Calculated properties

| Formula | Space group | Method | Onset of direct absorption at 1 per μm [eV] | Calculated onset above band gap [eV] | Onset of direct absorption at 10 per μm [eV] | Direct absorption at 589 nm [per μm] | Efficiency of an ideal solar cell 0.5 μm thick by direct absorption [%] |
|---|---|---|---|---|---|---|---|
| C8H2O3Br2 | P-1, triclinic | r²SCAN+rVV10 shifted to the HSE06 gap | 3.48 | 0.12 | 3.66 | 0.00 | 1.4 |
| RbK2NaI4 | P2/m, monoclinic | r²SCAN+rVV10 shifted to the HSE06 gap | 4.78 | 0.02 | 5.64 | 0.00 | 0.0 |